Computed values

intermetallic TaNi6Cd in P4/mmm, #123 was studied in DFT-r2SCAN, where its cell volume equals 97.65 Å³ and its number of atoms in the cell equals 8.
intermetallic BaLaAg3 in Cmcm, #63 was studied in DFT-r2SCAN, where its cell volume (20 atoms) equals 585.2 Å³.